Task: estimate the SCAN result for PdFe (R-3m).
Answer: magnetic moment 3.29 μB per formula unit

Q: What does PBE give for CeNbO4 (I4_1/a)?
A: The magnetic moment per formula unit is 1.00 μB.